Simulation summary

[DFT-PBEsol] L11 NiCu (R-3m): unit cell volume (hexagonal axes) = 64.64 Å³, number of atoms in the cell = 6
[r²SCAN+SOC] rhombohedral Mg4RhPd2Au (R-3m): volume of the unit cell (hexagonal axes) = 378.1 Å³, number of formula units Z = 3
[r²SCAN+rVV10] trigonal SrMg2Bi2 (P-3m1): cell volume (Z = 1) = 158.2 Å³
[DFT (r2SCAN)] cubic MgRh2Pb (Fm-3m): unit cell volume (Z = 4) = 261.8 Å³
[r²SCANh] tetragonal CsNbN2 (I-42d): conventional cell volume = 336.6 Å³, number of atoms in the cell = 16
[DFT (r2SCAN)] cubic CsRbAgSbCl6 (F-43m): cell volume V = 1209 Å³, number of atoms in the cell = 40
[r²SCAN+U] triclinic Sr5Ti5O13 (P-1): cell volume V = 303.1 Å³, number of formula units Z = 1, volume per atom = 13.18 Å³
[PET-MAD-S 1.6 (machine-learned potential)] cubic Na9NTe3 (Pm-3m): unit cell volume (13 atoms) = 330.4 Å³
[hybrid DFT (HSE06)] trigonal PtPbPO6 (P312): volume of the unit cell (9 atoms) = 104.4 Å³
[DFT-PBEsol] monoclinic MnTi2S2Se2 (C2/m): unit cell volume = 238.2 Å³, number of formula units Z = 2
[DFT (r2SCAN)] rhombohedral Ni8In7SnO24 (R3): cell volume V (hexagonal axes, Z = 3) = 1271 Å³
[DFT (r2SCAN)] orthorhombic Ni11B8 (Pbam): unit cell volume (Z = 2) = 316.9 Å³, volume per atom = 8.340 Å³